Computed values

Crystal, Symmetry, Case, Functional, Result
La5Ru2Au, #140, -, r2SCAN, 5d-projected electron count per Au site in the occupied bands 9.6; centre of gravity of the occupied Au 5d states with respect to the Fermi energy -4.72 eV
(111) C18H5BO2NSClF10 surface, #2, -, r²SCAN+rVV10, surface energy σ 0.13 J/m2
VMn2As, Fm-3m, -, r2SCAN, formation energy per atom -0.11 eV atom⁻¹
CdZnHg2STe3, #38, -0.8% biaxial strain in the (001) plane, PBEsol, minimum optical phonon frequency ω_min at the Γ point (imaginary modes negative) 20.65 cm^-1